First-principles data

- K2 Li2 S1 Se1 in P4mm, #99: r2SCAN me* (∥ ab) 0.37 mₑ, electron effective mass along c 0.30 mₑ
- Cs2 Li1 Mn1 S4 in Fddd, #70: r2SCAN+rVV10 effective electron mass in the b direction 3.3 mₑ, a-axis electron effective mass 4.5 mₑ, electron effective mass along c 10 mₑ
- Bi1 Cr1 O6 Ta1 in Cmm2, #35: r2SCAN+U effective electron mass in the b direction 0.79 mₑ, a-axis electron effective mass 0.82 mₑ, electron effective mass along c 1.3 mₑ
- PaHTe2 in R3m: r2SCAN+rVV10 me* (∥ ab) 2.6 mₑ
- Au1 F2 in Cmce, #64: r2SCAN+rVV10 a-axis electron effective mass 1.2 mₑ, electron effective mass along c 3.7 mₑ, effective electron mass in the b direction 4.8 mₑ
- Ho1 Sm2 Te6 Tl3 in C2/m, #12: r2SCAN+rVV10 a-axis electron effective mass 0.40 mₑ, effective electron mass in the b direction 0.42 mₑ, electron effective mass perpendicular to the ab plane 4.6 mₑ
- KRaY(BO3)2 in R3m: r2SCAN me* (∥ ab) 0.54 mₑ, electron effective mass along c 0.38 mₑ
- Cu1 P2 Y1 Zn1 in P3m1, #156: r2SCAN me* (∥ ab) 0.40 mₑ, electron effective mass along c 0.34 mₑ
- Ba1 Co4 Lu1 O7 in Pna21, #33: r2SCAN+U a-axis electron effective mass 17 mₑ, effective electron mass in the b direction 21 mₑ, electron effective mass along c 25 mₑ
- Cl4 I3 Nb3 Se1 in P3m1, #156: r2SCAN+rVV10 me* (∥ ab) 3.5 mₑ, electron effective mass along c 1.6 mₑ
- Na3V(CO3)(PO4) in P21/m: r2SCAN+U a-axis electron effective mass 0.58 mₑ, effective electron mass in the b direction 0.64 mₑ, electron effective mass along c 0.69 mₑ
- Na2 O8 Pb1 Se2 in R-3m, #166: r2SCAN me* (∥ ab) 0.46 mₑ, electron effective mass along c 2.0 mₑ
- Cs2MoSCl5 in I4mm: r2SCAN+U+rVV10 me* (∥ ab) 14 mₑ, electron effective mass along c 7.5 mₑ
- I1 Nd1 O6 Sr1 in P-31c, #163: r2SCAN me* (∥ ab) 0.68 mₑ, electron effective mass along c 0.81 mₑ
- C28H28Cl6Fe2N4O2S2 in P-1, #2: r2SCAN+rVV10 effective mass of electrons at an angle of 7° to [111] 4.9 mₑ, effective mass of electrons at an angle of 6° to [11−1] 27 mₑ
- Cd2 Cl5 K1 in Cmcm, #63: r2SCAN+rVV10 a-axis electron effective mass 0.42 mₑ, electron effective mass along c 0.43 mₑ, effective electron mass in the b direction 0.59 mₑ
- Cr5 Ga1 Se8 in C2/m, #12: r2SCAN effective electron mass in the b direction 0.87 mₑ, electron effective mass in a direction tilted 15 degrees from the perpendicular to the ab plane 1.1 mₑ, effective electron mass at 15° to the a direction 2.1 mₑ
- Ba2 F6 Mn1 in P-3m1, #164: r2SCAN+U me* (∥ ab) 0.52 mₑ, electron effective mass along c 0.62 mₑ
- KAsH in C2/m: r2SCAN electron effective mass in a direction tilted 30 degrees from the perpendicular to the ab plane 0.29 mₑ, effective electron mass in the b direction 0.52 mₑ, effective mass of electrons at an angle of 9° to [10−1] 0.74 mₑ
- Cs2Cd2O3 in P21/c: r2SCAN effective electron mass in the b direction 0.22 mₑ, effective electron mass at 2° to the a direction 0.23 mₑ, electron effective mass in a direction tilted 2 degrees from the perpendicular to the ab plane 0.27 mₑ
- O3 Pd1 Sr1 in Cmcm, #63: r2SCAN a-axis electron effective mass 1.2 mₑ, effective electron mass in the b direction 1.6 mₑ, electron effective mass along c 2.2 mₑ
- B2 Br2 H6 in P-1, #2: r2SCAN+rVV10 effective electron mass at 19° to the a direction 0.73 mₑ, effective mass of electrons at an angle of 21° to the crystallographic b axis 3.6 mₑ, electron effective mass in a direction tilted 5 degrees from the perpendicular to the ab plane 27 mₑ
- C6H10F6N2Si in P2/c, #13: r2SCAN+rVV10 electron effective mass in a direction tilted 6 degrees from the perpendicular to the ab plane 1.6 mₑ, effective electron mass at 6° to the a direction 2.6 mₑ
- Fr5Br4Cl in Immm: r2SCAN+rVV10 electron effective mass along c 0.34 mₑ, effective electron mass in the b direction 0.34 mₑ, a-axis electron effective mass 0.35 mₑ
- C11H16Cl2N2O2Zn in P-1, #2: r2SCAN+rVV10 effective mass of electrons at an angle of 2° to [110] 4.2 mₑ
- C8H8Cl2CoN4S2 in C2/c, #15: r2SCAN+rVV10 electron effective mass me* at 9° from c 2.4 mₑ, effective electron mass in the b direction 4.7 mₑ, CB effective mass me* at 9° from the a* direction 9.8 mₑ
- F5 In1 Sn1 in Immm, #71: r2SCAN effective electron mass in the b direction 0.57 mₑ, a-axis electron effective mass 0.60 mₑ, electron effective mass along c 0.93 mₑ
- O12 Te1 Y6 in R-3, #148: r2SCAN me* (∥ ab) 0.84 mₑ, electron effective mass along c 1.2 mₑ
- Rb1 S1 Se3 in P-1, #2: r2SCAN+rVV10 effective mass of electrons at an angle of 4° to the crystallographic b axis 0.29 mₑ, electron effective mass in a direction tilted 3 degrees from the perpendicular to the ab plane 1.5 mₑ, effective electron mass at 5° to the a direction 6.7 mₑ
- Cs2TlP in Imm2: r2SCAN+rVV10 a-axis electron effective mass 0.55 mₑ, electron effective mass along c 0.80 mₑ, effective electron mass in the b direction 2.0 mₑ
- Cr1 Li1 O4 Pb1 in Imma, #74: r2SCAN+U effective electron mass in the b direction 0.59 mₑ, a-axis electron effective mass 0.65 mₑ, electron effective mass along c 0.70 mₑ
- K2 Li2 O4 Pb1 in C2/m, #12: r2SCAN effective electron mass in the b direction 0.45 mₑ, a-axis electron effective mass 0.48 mₑ, electron effective mass perpendicular to the ab plane 0.64 mₑ